* CdZnGe2O6 (R3): MACE-MPA-0 (machine-learned potential) volume of the unit cell (hexagonal axes, 30 atoms) 334.2 Å³
* KOH·H2O (Cmc21, orthorhombic): r²SCAN+rVV10 volume of the unit cell 244.8 Å³, number of atoms in the cell 24
* ε-Ag2V4O11 (C2/m): MACE-MPA-0 (machine-learned potential) volume of the unit cell (Z = 2) 439.4 Å³, volume per atom 12.92 Å³
* EuI3 (Cmcm, orthorhombic): r²SCAN+rVV10 volume of the unit cell 604.8 Å³, number of formula units Z 4
* Be3HgTe4 (I-42m, tetragonal): r²SCAN+rVV10 volume of the unit cell (16 atoms) 402.2 Å³
* GaRh2Fe4Si (P-4m2, tetragonal): r²SCAN volume of the unit cell 98.96 Å³, number of atoms in the cell 8, volume per atom 12.37 Å³
* Cu2SiO3 (Pnma, orthorhombic): r²SCAN volume of the unit cell (24 atoms) 285.4 Å³
* 2H-AgGaO2: GGA-PBE volume of the unit cell (Z = 2) 100.1 Å³
* A15 V3Ge (Pm-3n, cubic): DFT-LDA volume of the unit cell 101.1 Å³, number of atoms in the cell 8, volume per atom 12.64 Å³
* PdVS2 (P-6m2, hexagonal): PET-OMat-S (machine-learned potential) volume of the unit cell (Z = 1) 64.31 Å³
* YHf6N9 (R-3): GGA-PBEsol volume of the unit cell (hexagonal axes, Z = 3) 654.7 Å³
* Al3Pt2SrBa (Cm, monoclinic): GGA-PBEsol volume of the unit cell (Z = 2) 316.1 Å³
* ReMo (R-3m, rhombohedral): SevenNet-l3i5 (machine-learned potential) volume of the unit cell (hexagonal axes) 93.46 Å³, number of formula units Z 3
* C10H10Br4N2Zn (P21/c, monoclinic): HSE06+D3(BJ) volume of the unit cell (Z = 4) 1461 Å³
* W7Sr24PO48 (P-1, triclinic): r²SCANh volume of the unit cell 1119 Å³, number of atoms in the cell 80
* VBaCsO4 (P212121, orthorhombic): r²SCAN volume of the unit cell (28 atoms) 516.0 Å³
* SrRb4As2 (Pnma, orthorhombic): r²SCAN+rVV10 volume of the unit cell 1131 Å³, number of formula units Z 4
* IrTi3Nb2 (R-3m, rhombohedral): SCAN+rVV10 volume of the unit cell (hexagonal axes) 297.6 Å³, number of formula units Z 3
* Sr4Se3Te (I4/mmm): GGA-PBEsol volume of the unit cell 503.2 Å³, number of formula units Z 2
* MgAgCsTe2 (I-4m2, tetragonal): PBEsol+D3 volume of the unit cell 314.9 Å³, number of formula units Z 2, volume per atom 31.49 Å³
* Y3MgO (Pmmm, orthorhombic): r²SCAN volume of the unit cell (Z = 1) 116.6 Å³
* Ag5Y (F-43m, cubic): r²SCAN-L volume of the unit cell 474.9 Å³, number of formula units Z 4
* Pt3Pd3V2 (Pmmm, orthorhombic): SevenNet-0 (machine-learned potential) volume of the unit cell (8 atoms) 119.1 Å³
* Pd3SmS4 (Pm-3n, cubic): r²SCAN volume of the unit cell (16 atoms) 301.6 Å³
* MgCdSSe (Pmm2, orthorhombic): GGA-PBEsol volume of the unit cell 101.1 Å³, number of formula units Z 1
* AlScN2 (R-3m, rhombohedral): GGA-PBEsol volume of the unit cell (hexagonal axes) 117.1 Å³, number of formula units Z 3
* K3AsS4 (I-43m, cubic): DFT-LDA volume of the unit cell 404.7 Å³, number of atoms in the cell 16
* CoNi3 (P63/mmc, hexagonal): r²SCAN volume of the unit cell (8 atoms) 84.73 Å³, volume per atom 10.59 Å³
* PbF2 (Fm-3m): GGA-PBEsol volume of the unit cell 199.9 Å³, number of formula units Z 4, volume per atom 16.66 Å³
* Sc6Si2TeSe3 (C2, monoclinic): PET-MAD-S 1.6 (machine-learned potential) volume of the unit cell 516.1 Å³, number of formula units Z 2
* alpha-BeO: PBEsol+D3(BJ) volume of the unit cell 27.00 Å³, number of formula units Z 2
* Ag2Pd6B (Fm-3m, cubic): PET-MAD-S 1.6 (machine-learned potential) volume of the unit cell 531.5 Å³, number of atoms in the cell 36